DFT results

Q: What does r2SCAN meta-GGA give for Na3Li2ReO6 [C2/m]?
A: The m_e* at 4° from the (100) plane normal is 2.1 m0, the electron m* (∥ b) is 2.1 m0 and the electron effective mass along a direction 4° from [001] is 3.0 m0.

Q: What does r2SCAN meta-GGA give for NaH3As2O7 [C2/m]?
A: The electron m* at 16° relative to the a–b plane normal is 0.52 m0, the electron m* (∥ b) is 0.56 m0 and the electron effective mass at 16° from the a axis is 0.57 m0.